First-principles data

[r2SCAN] cubic Ta₆Ca₄O₁₉ in I23: wavenumber of the most intense Raman band = 649 cm^-1, area percentage of the strongest Raman peak = 26, Raman scattering efficiency of the most intense mode = 160 ×10⁻⁹ per cm per sr, combined scattering efficiency of all Raman-active modes = 640 ×10⁻⁹ per cm per sr, isotropic average of the electronic dielectric tensor = 4.09
[r2SCAN] LaC6N9 in Cmcm: wavenumber of the most intense Raman band = 2298 cm^-1, area percentage of the strongest Raman peak = 17, Raman scattering efficiency of the most intense mode = 320 ×10⁻⁹ per cm per sr, combined scattering efficiency of all Raman-active modes = 1800 ×10⁻⁹ per cm per sr, isotropic average of the electronic dielectric tensor = 2.98
[r2SCAN] rhombohedral CaBa₂C₆O₆N₆ in R3̄: wavenumber of the most intense Raman band = 175 cm^-1, area percentage of the strongest Raman peak = 31, Raman scattering efficiency of the most intense mode = 110 ×10⁻⁹ per cm per sr, combined scattering efficiency of all Raman-active modes = 360 ×10⁻⁹ per cm per sr, isotropic average of the electronic dielectric tensor = 3.20
[r2SCAN] monoclinic yttrium oxyorthogermanate in C2/c: wavenumber of the most intense Raman band = 818 cm^-1, area percentage of the strongest Raman peak = 24, Raman scattering efficiency of the most intense mode = 86 ×10⁻⁹ per cm per sr, combined scattering efficiency of all Raman-active modes = 360 ×10⁻⁹ per cm per sr, isotropic average of the electronic dielectric tensor = 3.46
[r2SCAN] tetragonal CdAg₂GeS₄ in I4̄2m: wavenumber of the most intense Raman band = 349 cm^-1, area percentage of the strongest Raman peak = 50, Raman scattering efficiency of the most intense mode = 6200 ×10⁻⁹ per cm per sr, combined scattering efficiency of all Raman-active modes = 12000 ×10⁻⁹ per cm per sr, isotropic average of the electronic dielectric tensor = 6.54
[r2SCAN+rVV10 and r2SCAN] InAlP2Se8 in P222: wavenumber of the most intense Raman band = 228 cm^-1, area percentage of the strongest Raman peak = 27, Raman scattering efficiency of the most intense mode = 1900 ×10⁻⁹ per cm per sr, combined scattering efficiency of all Raman-active modes = 6900 ×10⁻⁹ per cm per sr, isotropic average of the electronic dielectric tensor = 5.07
[r2SCAN] Ag2GeS3 in Cc: wavenumber of the most intense Raman band = 392 cm^-1, area percentage of the strongest Raman peak = 33, Raman scattering efficiency of the most intense mode = 9400 ×10⁻⁹ per cm per sr, combined scattering efficiency of all Raman-active modes = 29000 ×10⁻⁹ per cm per sr, isotropic average of the electronic dielectric tensor = 7.41
[r2SCAN] ScInS2 in R3m: wavenumber of the most intense Raman band = 285 cm^-1, area percentage of the strongest Raman peak = 44, Raman scattering efficiency of the most intense mode = 2000 ×10⁻⁹ per cm per sr, combined scattering efficiency of all Raman-active modes = 4500 ×10⁻⁹ per cm per sr, isotropic average of the electronic dielectric tensor = 10.03
[r2SCAN] tetragonal ZnSrBaN₂ in I4mm: wavenumber of the most intense Raman band = 649 cm^-1, area percentage of the strongest Raman peak = 36, Raman scattering efficiency of the most intense mode = 1900 ×10⁻⁹ per cm per sr, combined scattering efficiency of all Raman-active modes = 5300 ×10⁻⁹ per cm per sr, isotropic average of the electronic dielectric tensor = 6.06
[r2SCAN] LiPd in P-6m2: wavenumber of the most intense Raman band = 189 cm^-1
[r2SCAN] NaTa3O8 in Ibam: wavenumber of the most intense Raman band = 73 cm^-1, area percentage of the strongest Raman peak = 32, Raman scattering efficiency of the most intense mode = 480 ×10⁻⁹ per cm per sr, combined scattering efficiency of all Raman-active modes = 1500 ×10⁻⁹ per cm per sr, isotropic average of the electronic dielectric tensor = 5.18
[r2SCAN] tetragonal Li₈N₂Te in I4₁md: wavenumber of the most intense Raman band = 583 cm^-1, area percentage of the strongest Raman peak = 20, Raman scattering efficiency of the most intense mode = 220 ×10⁻⁹ per cm per sr, combined scattering efficiency of all Raman-active modes = 1100 ×10⁻⁹ per cm per sr, isotropic average of the electronic dielectric tensor = 5.48
[r2SCAN] rhombohedral TiIn₂MgO₆ in R3: wavenumber of the most intense Raman band = 262 cm^-1, area percentage of the strongest Raman peak = 15, Raman scattering efficiency of the most intense mode = 110 ×10⁻⁹ per cm per sr, combined scattering efficiency of all Raman-active modes = 730 ×10⁻⁹ per cm per sr, isotropic average of the electronic dielectric tensor = 4.54
[r2SCAN] calcium scandium silicate garnet: wavenumber of the most intense Raman band = 375 cm^-1, area percentage of the strongest Raman peak = 20, Raman scattering efficiency of the most intense mode = 23 ×10⁻⁹ per cm per sr, combined scattering efficiency of all Raman-active modes = 110 ×10⁻⁹ per cm per sr, isotropic average of the electronic dielectric tensor = 3.33
[r2SCAN] cubic Li₁₀B₁₄O₂₅Cl₂ in F23: wavenumber of the most intense Raman band = 609 cm^-1, area percentage of the strongest Raman peak = 30, Raman scattering efficiency of the most intense mode = 13 ×10⁻⁹ per cm per sr, combined scattering efficiency of all Raman-active modes = 43 ×10⁻⁹ per cm per sr, isotropic average of the electronic dielectric tensor = 2.69
[r2SCAN+rVV10 and r2SCAN] monoclinic AuAgBaGeS₄ in C2: wavenumber of the most intense Raman band = 347 cm^-1, area percentage of the strongest Raman peak = 29, Raman scattering efficiency of the most intense mode = 2100 ×10⁻⁹ per cm per sr, combined scattering efficiency of all Raman-active modes = 7200 ×10⁻⁹ per cm per sr, isotropic average of the electronic dielectric tensor = 6.23